DFT results

formula & space group & system & functional & remark & result \\
\hline
Ba$_4$Cu$_2$Au & P$\bar{1}$ & atomic ordering with C2/m symmetry & DFT (r2SCAN) & - & density of states within about 0.4 eV of the Fermi level 0.769 states/eV per atom \\
Y$_2$CoCuGe$_4$ & Amm2 & - & DFT (r2SCAN) & - & reflectance (450 nm) 50 %; reflectance (550 nm) 48 %; reflectance (633 nm) 52 %; reflectance (650 nm) 52 % \\
La4Se3S & Pm-3m & - & DFT-PBEsol & - & lowest optical phonon at the zone centre (negative if imaginary) 68.52 cm⁻¹; electron-phonon coupling constant λ 0.380; electrons' mean free path at 300 K 7.255 nm \\
K$_3$BP$_2$ & C2/c & n-type carriers & r2SCAN + SOC & - & Seebeck coefficient at 900 K (doping 1e+18 per cm³) -678 μV/K; Seebeck coefficient at 900 K (doping 1e+19 per cm³) -480 μV/K; Seebeck coefficient at 900 K (doping 1e+20 per cm³) -284 μV/K \\
Co$_2$Rh$_2$IrPt$_2$ & C2/m & - & DFT (r2SCAN) & - & electrons per atom (filled shells, Co 3d) 7.6; band centre from the Fermi level (filled shells, Co 3d) -2.84 eV; electrons per atom (filled shells, Rh 4d) 8.3; band centre from the Fermi level (filled shells, Rh 4d) -2.92 eV; electrons per atom (filled shells, Ir 5d) 7.9; band centre from the Fermi level (filled shells, Ir 5d) -3.44 eV \\
SrCaGa4O8 & Imm2 & - & DFT (r2SCAN) & - & refractive indices for light polarised (along a) 1.775; refractive indices for light polarised (along b) 1.828; refractive indices for light polarised (along c) 1.822 \\
Y$_2$Zn$_3$Ge & Fmmm & (001)-oriented surface, terminated by half a layer of Y, with ZnGe beneath & DFT (r2SCAN) & - & work function 3.0 eV \\
CeSb & Fm-3m & (100) surface, ending in CeSb over CeSb & r2SCAN+rVV10 & - & work function 3.8 eV \\
YCrO$_4$F & C2/m & n-type carriers & r2SCAN + SOC & - & Seebeck coefficient at 300 K (doping 1e+18 per cm³) -591 μV/K; Seebeck coefficient at 300 K (doping 1e+19 per cm³) -394 μV/K; Seebeck coefficient at 300 K (doping 1e+20 per cm³) -204 μV/K; Seebeck coefficient at 300 K (doping 1e+21 per cm³) -67 μV/K \\
Cd2Hg2SeTe3 & P3m1 & 4 + 4 superlattice & DFT-PBEsol & - & volume 33 Å³ per atom \\
HfZrMn$_4$ & F$\bar{4}$3m & - & DFT (LDA) & - & density of states within about 0.2 eV of the Fermi level 1.276 states/eV per atom; spin polarisation near the Fermi level 23.51 %; largest spin moment on one atom 0.593 μB \\
ZrTa$_2$Fe$_3$ & P4/mmm & ferromagnetic & DFT (LDA) & - & density of states within about 0.4 eV of the Fermi level 0.908 states/eV per atom; spin polarisation near the Fermi level 37.14 %; largest spin moment on one atom 0.817 μB \\
SrTeSe$_3$ & Pnma & - & r2SCAN+rVV10 & - & nearest neighbours (Te–Se) 2.61 Å; nearest neighbours (Sr–Se) 3.20 Å \\
RaBeSiO4 & Cm & - & DFT (r2SCAN) & - & electrons per atom (filled shells, Si 3p) 1.0; band centre from the valence band top (filled shells, Si 3p) -4.05 eV; electrons per atom (filled shells, O 2p) 5.2; band centre from the valence band top (filled shells, O 2p) -2.39 eV \\
Ba$_2$SrGe$_{12}$O$_{27}$ & C2 & - & DFT (r2SCAN) & - & quadrupole coupling size (Sr) 59.0 MHz; highest NQR line (Sr) 9.46 MHz \\
FeCoPd4Ni10 & C2/m & -1% uniaxial strain along [010] & DFT-PBEsol & - & volume 12 Å³ per atom \\
La3InO6 & Cmc21 & Cl on O's site, site 4a at 0 0.47 0.73, in the growth that favours it most & r2SCAN with HSE06 band edges & - & formation energy with Fermi level in mid gap 0.76 eV \\
trigonal GeSb$_2$Te$_4$ & - & - & r2SCAN+rVV10 & - & compliances at 0 K (S11 + S12) 12.0 1/TPa; compliances at 0 K (S13) -6.03 1/TPa; compliances at 0 K (S33) 30.8 1/TPa \\
Hf$_3$InCN & P$\bar{3}$m1 & - & DFT (r2SCAN) & - & plasma frequency 2.94 eV; rms Fermi velocity 4.24 ×10⁵ m/s; resistivity times mean free path 25.7 ×10⁻¹⁶ Ω m²; lowest plasma frequency 1.36 eV; highest plasma frequency 3.47 eV; resistivity times mean free path along best axis 18.7 ×10⁻¹⁶ Ω m² \\
Ba2YCr3O7 & Pmmm & - & r2SCAN+U & - & volume 13 Å³ per atom \\
WMoS$_4$ & Cmm2 & - & r2SCAN+rVV10 & - & energy above hull 3 meV/atom; cohesive energy 5.40 eV/atom; density 6.14 g/cm³; formation energy with spin-orbit coupling -0.938 eV/atom \\
Ba$_2$Au$_3$InGa$_4$ & P$\bar{4}$m2 & - & DFT (r2SCAN) & - & colour CIELAB (L*) 82; colour CIELAB (a*) -1; colour CIELAB (b*) 10; colour CIELAB (C*) 10 \\
CdGeP$_2$ chalcopyrite & - & V$_{\mathrm{Ge}}$ center, growth conditions giving the lowest defect formation energy & r2SCAN with HSE06 band edges & further charges may be stable & formation energy with Fermi level at valence band top (charge +3) 1.86 eV; formation energy with Fermi level at valence band top (charge +2) 1.08 eV; formation energy with Fermi level at valence band top (charge +1) 1.44 eV; formation energy with Fermi level at valence band top (charge 0) 1.69 eV; formation energy with Fermi level at valence band top (charge -1) 3.13 eV; formation energy with Fermi level at valence band top (charge -2) 4.65 eV \\
Cs$_6$ICl$_5$ & C2/m & - & hybrid DFT (HSE06) & - & calculated band gap 5.4 eV \\
C$_{20}$H$_{14}$N$_4$ & P$\bar{1}$ & - & r2SCAN+rVV10 & - & distance to the next valence band 0.38 eV \\
BaSc$_2$S$_3$ & P$\bar{3}$m1 & - & DFT (r2SCAN) & - & bulk modulus 79 GPa \\
CuZn$_2$AlTe$_4$ & I$\bar{4}$2m & H$_{\mathrm{i}}$ center & hybrid DFT (HSE06) & - & transition level above valence band (+1/-1) 0.83 eV; transition level below conduction band (+1/-1) 1.43 eV \\
PdCuAu2 & Fm-3m & - & DFT (r2SCAN) & - & plasma frequency 7.08 eV; rms Fermi velocity 10.2 ×10⁵ m/s; resistivity times mean free path 10.1 ×10⁻¹⁶ Ω m² \\
Ba$_3$Zr$_2$S$_6$ & R$\bar{3}$c & - & r2SCAN+rVV10 & - & elastic constant (C11) 101 GPa; elastic constant (C12) 38.5 GPa; elastic constant (C13) 35.1 GPa; elastic constant (C33) 131 GPa; elastic constant (C44) 34.8 GPa; elastic constant (C14) 3.1 GPa \\
FeIr$_3$ & Pm$\bar{3}$m & double counting: fixed, kelvin: 600 & r2SCAN+DMFT at 600 K with a fixed double counting & - & magnetic ions' share of the states at the poorer edge of the gap by DMFT, taken as 0 if there is no gap or a wide band sets it 0.00 % \\
thortveitite-type Sc$_2$Ge$_2$O$_7$ & C2/m & - & DFT (r2SCAN) & - & energy of formation -2.8 eV per atom \\
Ag7AsS6 & P213 & - & r2SCAN0 & - & calculated least direct gap 2.51 eV \\